Crystal; Space group; Case; experiment; Theory; Computed band gap [eV]
Cs2ZrBr5I; I4mm; -; -; evGW@r2SCAN; 5.56
LiV3OF11; P21; -; -; r2SCAN+U+rVV10; 0.90
Ba2CaPt4Bi3; P-4m2; -; -; r2SCAN+rVV10; 0.00
GeS2; I-42d; [001] axis strained uniaxially by -3%; unstrained GeS2 (phase not stated): band gap = 3.4 eV; HLE17; 3.09
TlGaSiO4; P63; -; -; r2SCAN; 4.56
MgMo3S4; P-1; -; -; DD-RSH-CAM with spin-orbit coupling; 1.87
SrMg3Cu; Pm-3m; -; -; r2SCAN; 0.00
Cu2CdSnSeS3; Cm; -; -; r2SCAN; 0.23